intermetallic Pd$_{6}$CdGa in P$\bar{6}$m2 | PBEsol | volume of the conventional unit cell 119.7 Å³ | number of formula units Z 1
ZrCuSiAs in P4/nmm | r2SCAN | volume of the conventional unit cell (Z = 2) 129.2 Å³
AuAgO$_{8}$I$_{2}$ in R3m | PBE+D3(BJ) | unit-cell volume (hexagonal axes) 1140 Å³ | number of atoms in the cell 36
intermetallic Ta$_{4}$Rh$_{3}$ in P6/mmm | optB86b-vdW | unit cell volume (7 atoms) 113.2 Å³
Ba$_{9}$Te$_{2}$Se in C2/m | PET-OMAD-S (machine-learned potential) | cell volume V 1292 Å³ | number of atoms in the cell 24
PtCuS$_{2}$ (platinum copper sulfide) in P4/mmm | SevenNet-l3i5 (machine-learned potential) | volume of the unit cell 63.64 Å³ | number of formula units Z 1 | volume per atom 15.91 Å³
ordered Mg$_{0.5}$Cd$_{0.5}$In$_{2}$O$_{4}$ in F$\bar{4}$3m | MACE-MPA-0 (machine-learned potential) | unit-cell volume (56 atoms) 775.2 Å³
HfZrC in C2/m | r2SCAN | unit cell volume (12 atoms) 201.8 Å³ | volume per atom 16.82 Å³